{"compound": "monoclinic C8H18As2O4", "space_group": "C2/m", "method": "rVV10", "softest optical mode frequency at q = 0 (negative if unstable) [1/cm]": -89.97}
{"compound": "cubic indium aluminum arsenide (In3AlAs4)", "space_group": "P-43m", "system": "self-trapped hole polaron", "method": "r2SCAN+rVV10", "remark": "no self-trapped carrier was found", "trapping energy E_trap [eV]": 0.00}
{"compound": "orthorhombic NbO(AsO4)", "space_group": "Pnma", "method": "DFT (r2SCAN)", "bulk modulus B0 [GPa]": 117}
{"compound": "trigonal TlAgSeCl6", "space_group": "P312", "method": "r2SCAN+rVV10", "E above hull [meV per atom]": 76, "cohesive energy [eV atom⁻¹]": 2.45, "crystallographic density Dx [g/cm3]": 3.88, "E_form (SOC) [eV atom⁻¹]": -0.640}
{"compound": "hexagonal zirconium palladium telluride (Zr6PdTe2)", "space_group": "P-62m", "method": "DFT (r2SCAN)", "interband contribution to ε2 at 0.5 eV": 65, "interband contribution to ε2 at 0.75 eV": 49, "interband contribution to ε2 at 1 eV": 33, "interband contribution to ε2 at 1.25 eV": 38, "interband contribution to ε2 at 1.5 eV": 29, "interband contribution to ε2 at 2 eV": 23}
{"compound": "NbWB2", "space_group": "Amm2", "method": "DFT (r2SCAN)", "elastic tensor component C44 [GPa]": 241, "elastic tensor component C55 [GPa]": 200, "elastic tensor component C66 [GPa]": 260}
{"compound": "Fr2K2OCl2", "space_group": "I4/mmm", "method": "optPBE-vdW", "Voigt–Reuss–Hill shear modulus [GPa]": 4.56, "Young's modulus (Voigt–Reuss–Hill average) [GPa]": 12.46, "elastic stiffness c11 [GPa]": 36.39, "elastic stiffness c12 [GPa]": 10.23, "elastic stiffness c13 [GPa]": 5.57}
{"compound": "tetragonal Zr-Co-In compound Zr2Co2In", "space_group": "P4/mbm", "method": "revTPSS", "volume per atom [Å³/atom]": 16.5}
{"compound": "rhombohedral calcium bismuth zirconium oxide (CaBi2ZrO6)", "space_group": "R3", "method": "DFT (r2SCAN)", "remark": "signs depend on the cell's orientation", "linear electro-optic coefficient r33 [pm/V]": -12.9, "linear electro-optic coefficient r13 [pm/V]": -11.4, "linear electro-optic coefficient r51 [pm/V]": -9.53, "linear electro-optic coefficient r22 [pm/V]": -6.43, "linear electro-optic coefficient r41 [pm/V]": -4.13, "linear electro-optic coefficient r11 [pm/V]": -3.70}
{"compound": "monoclinic palladium aluminum antimonide (Pd8AlSb2)", "space_group": "C2/m", "method": "DFT (r2SCAN)", "color coordinate L*": 81, "CIELAB a*": -1, "b* (CIELAB color)": 7, "C*ab": 7}
{"compound": "cubic magnesium nickel nitride (MgNi3N)", "space_group": "Pm-3m", "method": "DFT (r2SCAN)", "interband contribution to ε2 at 3 eV": 10, "interband contribution to ε2 at 5 eV": 6.4}
{"compound": "cubic cadmium scandium oxide (CdSc2O4)", "space_group": "Fd-3m", "system": "temperature: 300", "method": "Boltzmann equation in PET-MAD, on a structure that the potential relaxed and DFT didn't", "average lattice thermal conductivity at 300 K from the Boltzmann transport equation with a machine-learned potential [W m⁻¹ K⁻¹]": 14.28, "maximum directional lattice thermal conductivity κ_lat at T = 300 K (BTE with MLIP force constants) [W m⁻¹ K⁻¹]": 14.28, "Boltzmann-transport lattice thermal conductivity κl along the poorest-conducting direction at 300 K from a machine-learned force field [W m⁻¹ K⁻¹]": 14.28, "highest-to-lowest directional ratio of lattice thermal conductivity κl at 300 K obtained by solving the BTE with a machine learning potential (MLP)": 1.00, "mean phonon thermal conductivity κph at 300 K for isotopically pure material (Boltzmann transport, machine-learned force field) [W m⁻¹ K⁻¹]": 14.46, "average phonon linewidth-to-frequency ratio at 300 K from the Boltzmann transport equation with a machine-learned interatomic potential [%]": 1.44}